silver copper indium telluride AgCuIn2Te4 in I-42m, #121 | r²SCAN | r²SCAN bandgap excluding SOC 0.26 eV